First-principles data

[r2SCAN] Ni8Fe2Nb (C2/m): energy above hull = 78 meV/atom, cohesive energy = 4.92 eV/atom, states at Fermi level = 0.82 per eV per atom, unenhanced Sommerfeld coefficient = 21.3 mJ/(mol K²), density = 8.95 g/cm³
[r2SCAN] AlZnCuMg3Y3 (P-6): energy above hull = 3 meV/atom, cohesive energy = 3.24 eV/atom, states at Fermi level = 0.59 per eV per atom, unenhanced Sommerfeld coefficient = 12.51 mJ/(mol K²), density = 4.05 g/cm³
[r2SCAN] FeNb3B7 (Cmcm): energy above hull = 22 meV/atom, cohesive energy = 6.77 eV/atom, states at Fermi level = 0.24 per eV per atom, unenhanced Sommerfeld coefficient = 6.4 mJ/(mol K²), density = 6.85 g/cm³
[r2SCAN] Rh18Zn11B8 (P4/mbm): energy above hull = 6 meV/atom, cohesive energy = 4.90 eV/atom, states at Fermi level = 0.26 per eV per atom, unenhanced Sommerfeld coefficient = 22.6 mJ/(mol K²), density = 9.87 g/cm³